Sr₂Pt₃Ga₄Al (P4̄m2, no. 115) was studied in r2SCAN, where its width of the energy range where the principal components of Re ε differ in sign equals 0.00 eV and its average imaginary part of the interband relative permittivity (800–2500 nm) equals 33.

MgIn₆Bi (C2/m, no. 12) was studied in r2SCAN, where its width of the energy range where the principal components of Re ε differ in sign equals 0.00 eV and its average imaginary part of the interband relative permittivity (800–2500 nm) equals 76.

Within r2SCAN, Ca₂YNi₆Zn₉ (P6/mmm, no. 191) is found to have a width of the energy range where the principal components of Re ε differ in sign of 0.00 eV and an average imaginary part of the interband relative permittivity (800–2500 nm) of 36.

SrRhPdGa₂ (I4̄m2, no. 119) was studied in r2SCAN, where its width of the energy range where the principal components of Re ε differ in sign equals 0.00 eV and its average imaginary part of the interband relative permittivity (800–2500 nm) equals 27.

Within r2SCAN+rVV10, BaRhSb₂ (Cmcm, no. 63) is found to have a width of the energy range where the principal components of Re ε differ in sign of 0.00 eV and an average imaginary part of the interband relative permittivity (800–2500 nm) of 24.

Within r2SCAN, Sr₃Ni₆As₄P₂ (Immm, no. 71) is found to have a width of the energy range where the principal components of Re ε differ in sign of 0.00 eV and an average imaginary part of the interband relative permittivity (800–2500 nm) of 29.

Within r2SCAN, Y₃ScAu₄ (P4/mmm, no. 123) is found to have a width of the energy range where the principal components of Re ε differ in sign of 0.00 eV and an average imaginary part of the interband relative permittivity (800–2500 nm) of 29.

Y₂In₃Si₂ (C2/m, no. 12) was studied in r2SCAN, where its width of the energy range where the principal components of Re ε differ in sign equals 0.00 eV and its average imaginary part of the interband relative permittivity (800–2500 nm) equals 42.